Q: What does DFT (r2SCAN) give for Y₅HfAs₆ (C2/m, No. 12)?
A: The E_above_hull is 2 meV/atom, the energy of cohesion is 5.39 eV atom⁻¹, the total density of states (TDOS) at E_F is 0.17 per eV per atom, the Sommerfeld constant without mass enhancement is 4.8 mJ/(mol K²), the mass density is 6.28 g cm⁻³ and the DFT+SOC formation energy is -1.703 eV atom⁻¹.

Task: estimate the DFT (r2SCAN) result for La₄Ga₂Si₅ (P2/m, No. 10).
Answer: E_above_hull 87 meV/atom, energy of cohesion 4.77 eV atom⁻¹, total density of states (TDOS) at E_F 0.34 per eV per atom, Sommerfeld constant without mass enhancement 8.8 mJ/(mol K²) and mass density 5.37 g cm⁻³

Task: estimate the PBEsol+DMFT result for V₂CS (R-3m, No. 166).
Answer: Sommerfeld coefficient 6.236 mJ/(mol K²)

Q: What does DFT (r2SCAN) give for Au₅In₄ (C2/m, No. 12)?
A: The E_above_hull is 115 meV/atom, the energy of cohesion is 3.10 eV atom⁻¹, the total density of states (TDOS) at E_F is 0.27 per eV per atom, the Sommerfeld constant without mass enhancement is 5.85 mJ/(mol K²), the mass density is 12.99 g cm⁻³ and the DFT+SOC formation energy is -0.130 eV atom⁻¹.